First-principles data

| compound | space group | case | theory | remark | result |
|---|---|---|---|---|---|
| AuIn₂LuO₆ | P1̄ | - | DFT (PBEsol) | without LO-TO splitting | highest phonon wavenumber at q = 0 (without LO–TO splitting) 629 cm-1 |
| PaNiCsS₃ | P2₁/m | - | r2SCAN+rVV10 | - | theoretical VBM–CBM gap 0.0 eV |
| C₃₈H₃₂O₄Si₄ | P1̄ | - | r2SCAN meta-GGA | - | r²SCAN bandgap excluding SOC 2.90 eV |
| BiAu₄Y | P6/mmm | - | r2SCAN meta-GGA | - | Y 4d electron count per atom (filled states) 2.2; barycentre of the filled part of the Y 4d band referenced to the Fermi energy -3.16 eV; Au 5d electron count per atom (filled states) 9.7; barycentre of the filled part of the Au 5d band referenced to the Fermi energy -4.48 eV; Bi 6s electron count per atom (filled states) 1.9; barycentre of the filled part of the Bi 6s band referenced to the Fermi energy -11.23 eV |
| CuAlSeS | P-4 | - | PET-MAD-S 1.6 (machine-learned potential) | - | C44 43.63 GPa; VRH Poisson's ratio 0.315; longitudinal sound speed in the polycrystalline material 5.245 km s⁻¹; S-wave velocity of the polycrystalline material 2.728 km s⁻¹; elastic-constant Debye temperature TD 335.2 K |
| TeAsI | C2/m | - | vdW-DF | - | mean atomic volume 37 Å³/atom |
| Rb2Ag2VTe4 | C222 | - | r2SCAN+rVV10 | - | V NQCC (absolute value) 4.44 MHz; V NQR frequency ν_NQR (highest line) 0.949 MHz; Vzz at the Te nucleus 7.56 ×10²¹ V/m²; ηQ(Te) 0.75 |
| IrRuZnBa₃O₉ | P3̄m1 | - | r2SCAN meta-GGA | - | effective mass of electrons 6.40 mₑ |
| a-Ga₀.₅Y₀.₅O₀.₉₁N₀.₃₉ on 4H-SiC | - | - | r2SCAN with hybrid band edges | a learned potential made the glass | valence-band offset ΔEv (hole barrier) 1.196 eV |
| GeP2 | Pa-3 | - | DFT (PBEsol) | - | electronic density of states near the Fermi level (within about 0.4 eV) 0.250 states/eV per atom |
| TiNa₈As₄ | Fd3̄m | - | r2SCAN shifted to the HSE06 gap | - | direct optical absorption coefficient α at λ = 589 nm 17 per μm; ideal solar cell efficiency for a 0.5 μm thick absorber with direct absorption only 23.6 % |
| AlBP₂ | R3m | -1% uniaxial strain along [0001] | r2SCAN meta-GGA | - | lowest q = 0 optical phonon frequency ν_opt (minus sign if imaginary) 142.7 cm-1; mean phonon thermal conductivity κph at a temperature of 300 K 61.03 W m⁻¹ K⁻¹; κph(300 K) perpendicular to the c axis 59.70 W m⁻¹ K⁻¹; c-axis κ_lat at room temperature 63.68 W m⁻¹ K⁻¹; orientation-averaged phonon thermal conductivity at room temperature for isotopically pure material 61.83 W m⁻¹ K⁻¹ |
| ZnAsP | Cm | - | vdW-DF3-opt2 | - | formation energy from the elements 0.2 eV/atom |
| SrRhAs | P63/mmc | neutral As interstitial, 24-atom cell | SCAN+rVV10 | - | electronic density of states near the Fermi level (within about 0.4 eV) 0.572 states/eV per atom |
| amorphous Mg70Ag15Cu15 | - | - | r2SCAN meta-GGA | a learned potential made the glass | Kubo-Greenwood resistivity at room temperature 70.1 μΩ cm |
| Zn2GaAl2 | I4/mmm | spin-orbit: if heavy | isotropic Eliashberg theory in r2SCAN | - | isotropic Eliashberg Tc 2.3 K |